Calculated properties

compound	symmetry	functional	remark	bulk bandgap retention at the surface with a semilocal functional [%]
Ti₃GeO₈	Immm, no. 71	derived from a search for surface states (r²SCAN)	may differ on a face or cut of like energy	92
pre-perovskite PbTiO3	I4/m	derived from a search for surface states (r²SCAN)	-	97